Within r²SCAN, La2MgAg4Zn3 (space group P-4m2) is found to have a CIELAB lightness L* of 84, an a* of 0.00, a CIELAB yellow-blue coordinate b* of 11 and a colour coordinate C* (CIELAB) of 11.